crystal & space group & system & method & remark & result \\
\hline
AgCa$_{8}$Pt$_{2}$ & Cm & - & r²SCAN & - & plasma frequency 2.61 eV; rms Fermi velocity 3.25 ×10⁵ m/s; resistivity times mean free path 25.5 ×10⁻¹⁶ Ω m²; lowest plasma frequency 2.50 eV; highest plasma frequency 2.71 eV; resistivity times mean free path along best axis 23.8 ×10⁻¹⁶ Ω m² \\
bixbyite In$_{2}$O$_{3}$ & - & Ga dopant on an In site & HSE06 & shallow levels aren't counted & highest stable charge 1 e; lowest stable charge 0 e \\
BaO$_{15}$V$_{10}$ & Cmce & - & r2SCAN+U & - & isochoric specific heat at 298 K 0.551 J/(g K) \\
Y2RuO6 & P21/c & - & r²SCAN & - & energy above hull 85 meV/atom; cohesive energy 6.06 eV/atom; density 5.41 g/cm³ \\
tetragonal FeS & - & - & r2SCAN+rVV10 & - & thermal pressure at 300 K (a) 1.6 MPa/K; thermal pressure at 300 K (b) 1.6 MPa/K; thermal pressure at 300 K (c) 0.81 MPa/K \\
BiLi$_{2}$Rb$_{4}$Sb & Amm2 & uniaxially strained by +3% along [001] & HSE06 & - & lattice constant a 6.474 Å; lattice constant b 11.16 Å; lattice constant c 9.119 Å; density 3.462 g/cm³; mean distance to the nearest neighbour 3.239 Å; shortest distance from Sb to its first shell of neighbours 2.703 Å \\
ordered Mg$_{0.25}$Hg$_{0.5}$Cd$_{0.25}$Ge$_{0.5}$Si$_{0.5}$P$_{2}$ & P1 & - & r²SCAN & - & density 4.71 g/cm³; energy above competing phases 23 meV/atom; cohesive energy 3.20 eV/atom \\
Ge$_{2}$MgO$_{5}$ & C2/c & electrons as charge carriers & r2SCAN + SOC & - & Seebeck coefficient at 300 K (doping 1e+18 per cm³) -349 μV/K; Seebeck coefficient at 300 K (doping 1e+19 per cm³) -164 μV/K; Seebeck coefficient at 300 K (doping 1e+20 per cm³) -46 μV/K \\
HfNi$_{4}$Sb$_{4}$Ti$_{2}$ & I$\bar{4}$2m & calculated at 300 K & r²SCAN & - & frequency below which heat is carried (50%) 53 cm-1; frequency below which heat is carried (90%) 117 cm-1 \\
SZn & P3m1 & Al dopant on a Zn site, 1b site (1/3, 2/3, 0.38), under the growth conditions most favorable for the defect & r2SCAN with HSE06 band edges & - & formation energy with Fermi level at valence band top (charge +1) -2.02 eV; formation energy with Fermi level at valence band top (charge 0) 1.33 eV; formation energy with Fermi level at valence band top (charge -1) 5.17 eV \\
BrI$_{2}$Rb & Pnma & - & r2SCAN+rVV10 & - & energy above hull 0.0 meV/atom; cohesive energy 2.31 eV/atom; density 4.45 g/cm³; formation energy with spin-orbit coupling -1.003 eV/atom \\
AlGaN$_{3}$Sc & P3m1 & - & PBEsol & - & bulk modulus 231 GPa \\
yavapaiite-type GeO$_{8}$P$_{2}$Sr & C2/m & electrons as charge carriers & HSE06 + SOC & - & highest power factor over relaxation time (with a coefficient of at least 100 microvolt per K, 300 K) 3.4 ×10¹⁰ W/(m K² s); highest power factor over relaxation time (with a coefficient of at least 100 microvolt per K, 600 K) 19 ×10¹⁰ W/(m K² s) \\
MoTi$_{2}$V$_{2}$ & C2/m & - & r²SCAN & - & mean Bader basin volume (Ti) 12.4 Å³; mean Bader basin volume (V) 15.1 Å³; mean Bader basin volume (Mo) 21.4 Å³ \\
a-HfSiNO (atomic ratio Hf:Si:N:O = 18.2:18.2:18.2:45.5) & - & Ge dopant on a Si site & HSE06 & this method failed its lab check in oxides; a learned potential made the glass & standard deviation over sites of the transition level above valence band (0/-1) 0.32 eV; standard deviation over sites of the transition level above valence band (-1/-2) 0.79 eV; standard deviation over sites of the transition level above valence band (0/-2) 0.48 eV \\
Janus SSeSn & P3m1 & - & HSE06 & - & electronic permittivity 7.52; refractive index 2.74; birefringence 0.514; reflectance below the gap 0.217; electronic polarisability 12.1 Å³ per formula unit \\